Simulation summary

## Na4PbGe2Te6 (C2)
r²SCAN+rVV10 results
average net Bader charge per Na atom: 0.85 e
average net Bader charge per Pb atom: 0.80 e
average net Bader charge per Ge atom: 0.40 e
average net Bader charge per Te atom: -0.83 e

## Ag2InAlTe4 (I-4), Mg on In's site, in the growth that favours it most
r²SCAN+rVV10 with HSE06 band edges results
formation energy in the 0 charge state with the Fermi level at the valence band maximum: 0.83 eV
formation energy in the -1 charge state with the Fermi level at the valence band maximum: 0.88 eV

## C8H11N3O4 (P21)
r²SCAN+rVV10 results
electron effective mass m_n* (density of states): 9.7 m₀
N_c at 300 K: 7.6e+20 per cm³
energy separation to the next conduction band: 0.00 eV
hole effective mass: 22 m₀
density of states effective mass of holes: 9.9 m₀
hole effective density of states (Nv) at 300 K: 7.8e+20 per cm³

## Ba3Bi2Te2S4 (R-3m)
HSE06 + SOC results
Seebeck coefficient S of the undoped material at 300 K: -258 uV/K
Seebeck coefficient S of the undoped material at 600 K: -183 uV/K
Seebeck coefficient S of the undoped material at 900 K: -149 uV/K

## ReTe2 (P-1)
HSE06+D3 results
computed lowest direct bandgap: 1.310 eV
directionally averaged hole effective mass (harmonic mean): 0.527 m₀

## Pd4In3GaSb4 (palladium indium gallium antimonide) (P-43m)
DFT (r2SCAN) results
density: 8.32 g/cm^3
signed distance to the hull of all other phases (positive above): 61 meV per atom
cohesive energy: 3.44 eV atom⁻¹
electronic density of states at the Fermi level N(E_F): 0.36 per eV per atom

## Li2PbTcCl8 (P-1)
r²SCAN+rVV10 results
average net Bader charge per Li atom: 0.90 e
average net Bader charge per Pb atom: 1.37 e
average net Bader charge per Tc atom: 1.72 e
average net Bader charge per Cl atom: -0.61 e

## nickel monophosphide (Pbca)
DFT (r2SCAN) results
d_NN(Ni–P): 2.23 angstrom

## LaY4Al5 (P4/mmm)
DFT-PBEsol results
mean density of states in a window of roughly ±0.4 eV centred on E_F: 0.452 states/eV per atom

## Sr4CuZnW2O12 (P4/m)
r²SCAN+U results
average volume per atom: 12 Å^3/atom

## LaSbO4 (P21/c), interstitial O
r²SCAN with HSE06 band edges results
number of unpaired electrons in the +2 charge state: 0.00
number of unpaired electrons in the +1 charge state: 1
number of unpaired electrons in the 0 charge state: 0.00
number of unpaired electrons in the -2 charge state: 0.00

## TiVIr2 intermetallic (P4/mmm)
DFT (r2SCAN) results
magnetic moment: 0.0 Bohr magnetons per atom